According to DFT-r2SCAN, a neutral O vacancy in Ba₅O₁₀Ta₂ in Cmc2₁ (Wyckoff position 4a at (0, 0.07, 0.13), O-rich limit) (remark: Another defect let the crystal relax to a form that is 3 meV per atom lower, so the crystal is unstable at 0 K) has a defect formation energy of 5.25 eV.
At the DFT-r2SCAN level, a neutral O vacancy in A-site-ordered perovskite Cu₃Fe₄LaO₁₂ (40-atom cell, chemical potentials of the pure elements) (remark: doubtful) shows a defect formation energy of 2.27 eV.